DFT results

LDA predicts that Sr$_2$AgMg [Amm2] has a cell volume V (8 atoms) of 257.4 Å³ and a volume per atom of 32.17 Å³.
r2SCAN predicts that SrRu$_2$IrGa$_4$ [R$\bar{3}$m] has a unit cell volume (hexagonal axes, Z = 3) of 427.4 Å³.
BEEF-vdW gives CaIr5 [P6/mmm] a unit cell volume (Z = 1) of 107.2 Å³.
r2SCAN predicts that Ba$_4$Cu$_5$Ag [Amm2] has a volume of the conventional unit cell of 599.2 Å³, a number of atoms in the cell of 20 and a volume per atom of 29.96 Å³.
PBE predicts that WO3 [Pbca] has a cell volume V (32 atoms) of 457.6 Å³ and a volume per atom of 14.30 Å³.
r2SCAN gives Ga$_7$AsSb$_6$ [R3m] a cell volume V (hexagonal axes, 42 atoms) of 1175 Å³ and a volume per atom of 27.97 Å³.
r²SCAN+U predicts that CsTlCu$_2$O$_2$ [P$\bar{4}$m2] has a volume of the conventional unit cell (24 atoms) of 534.5 Å³.
MACE-MPA-0 (machine-learned potential) predicts that Ca$_2$Pd$_2$Sn [Immm] has a conventional cell volume (10 atoms) of 234.3 Å³ and a volume per atom of 23.43 Å³.
optB86b-vdW gives Ba$_3$ThSe$_7$ [Imm2] a unit cell volume of 687.5 Å³, a number of atoms in the cell of 22 and a volume per atom of 31.25 Å³.
CHGNet 0.3.0+D3(BJ) (machine-learned potential) predicts that C$_4$H$_{12}$F$_4$O$_2$S$_2$Sn$_2$ [P$\bar{1}$] has a volume of the unit cell of 287.5 Å³ and a number of formula units Z of 1.
PBEsol predicts that Ba6MoWO12 [R-3] has a conventional cell volume (hexagonal axes, 60 atoms) of 1081 Å³.
PBEsol gives V3SbRh12 [Im-3m] a conventional cell volume (Z = 2) of 440.4 Å³.
PBEsol gives V$_4$TiC$_4$ [I4/m] a unit cell volume (Z = 2) of 178.1 Å³.
PBEsol gives Sr$_2$NiPtO$_6$ [P$\bar{3}$m1] a unit cell volume (Z = 1) of 129.1 Å³.
PBEsol gives FeAsO4 [Cmcm] a conventional cell volume (Z = 4) of 279.2 Å³ and a volume per atom of 11.63 Å³.
r2SCAN predicts that LaOsSi$_3$ [I4mm] has a cell volume V of 183.5 Å³ and a number of atoms in the cell of 10.
PET-OMat-S (machine-learned potential) predicts that NaBaSnBiO6 [F-43m] has a unit-cell volume (40 atoms) of 593.3 Å³.
r²SCAN+rVV10 gives GdYS$_3$ [Cmcm] a conventional cell volume (20 atoms) of 457.8 Å³ and a volume per atom of 22.89 Å³.
PET-MAD-S 1.6 (machine-learned potential) predicts that sphalerite ZnTe has a unit cell volume (8 atoms) of 228.2 Å³ and a volume per atom of 28.52 Å³.
HSE06 gives In3AlS6 [R3] a unit cell volume (hexagonal axes) of 622.9 Å³ and a number of formula units Z of 3.
PBEsol predicts that MnGa4 [Im-3m] has a unit cell volume of 167.4 Å³ and a number of formula units Z of 2.
PBEsol gives ZrMoGa3 [C2] a volume of the conventional unit cell (Z = 4) of 319.2 Å³ and a volume per atom of 15.96 Å³.
LDA predicts that Mo$_2$SnS$_2$Se$_4$ [P3m1] has a unit-cell volume of 186.2 Å³, a number of formula units Z of 1 and a volume per atom of 20.69 Å³.
PET-MAD-S 1.6 (machine-learned potential) gives In$_3$Al$_5$N$_8$ [P3m1] a volume of the conventional unit cell (16 atoms) of 196.3 Å³.